Computed values

Compound & Space group & Functional & Result \\
\hline
Ga2Po5 & I4/m & r2SCAN+rVV10 & field gradient Vzz (Ga) -0.38 ×10²¹ V/m²; field gradient's asymmetry (Ga) 0.00; quadrupole coupling size (Ga) 1.57 MHz; highest NQR line (Ga) 0.786 MHz \\
triclinic La$_{6}$CrSn$_{2}$S$_{14}$ & P1 & DFT (r2SCAN) & field gradient Vzz (Cr) -4.64 ×10²¹ V/m²; field gradient's asymmetry (Cr) 0.10; quadrupole coupling size (Cr) 16.8 MHz; highest NQR line (Cr) 8.42 MHz \\